First-principles data

1. monoclinic CuPd2Cl6 (C2/c): r²SCAN+U+rVV10 E above hull 60 meV/atom, crystallographic density Dx 4.03 g/cm3
2. LiInNb3Cl9 (P-1): r2SCAN meta-GGA E above hull 0.0 meV/atom, atomization energy per atom 4.06 eV/atom, crystallographic density Dx 3.65 g/cm3
3. CsNaFe2I8 (P-3): r²SCAN+U+rVV10 E above hull 46 meV/atom, crystallographic density Dx 4.36 g/cm3, spin-orbit-corrected formation energy per atom -0.723 eV/atom
4. tetragonal Cs2TcI5Cl (I4mm): r²SCAN+rVV10 E above hull 16 meV/atom, atomization energy per atom 2.98 eV/atom, crystallographic density Dx 4.81 g/cm3, spin-orbit-corrected formation energy per atom -1.108 eV/atom